Computed values

With VASP (PBEsol), we obtain for GaP:C ([C] = 10^17 cm⁻³, growth temperature 900 °C, anion share 0) (remark: an upper limit) a base-10 logarithm of the compensating charge per cubic centimeter of 12. With VASP (PBEsol), we obtain for niobium-doped WS₂ with a dopant concentration of 10^20.5 cm⁻³, grown at 1100 °C and anion share 1 (remark: an upper limit) a base-10 logarithm of the compensating charge per cubic centimeter of 12. With VASP (PBEsol with hybrid band edges), we obtain for potassium-doped SnSe with a dopant concentration of 10^17 cm⁻³, grown at 300 °C and anion share 1 (remark: an upper limit) a base-10 logarithm of the compensating charge per cubic centimeter of 12. With our DFT code (r²SCAN), we obtain for BAs, doped with 10^19.34 cm⁻³ Be, grown at 875 °C with anion share 0 (remark: an upper limit) a base-10 logarithm of the compensating charge per cubic centimeter of 12. With VASP (PBEsol), we obtain for Ge, doped with 10^18.5 cm⁻³ Ga, grown at 700 °C (remark: an upper limit) a base-10 logarithm of the compensating charge per cubic centimeter of 12. With our DFT code (r²SCAN), we obtain for zinc-doped GaAs with a dopant concentration of 10^18.24 cm⁻³, grown at 420 °C and anion share 0.53 (remark: an upper limit) a base-10 logarithm of the compensating charge per cubic centimeter of 12. Calculations on tantalum-doped WSe₂ with a dopant concentration of 10^19.7 cm⁻³, grown at 1100 °C and anion share 0.3 with HSE06 defect energies with mass action (remark: an upper limit) yield a base-10 logarithm of the compensating charge per cubic centimeter of 12.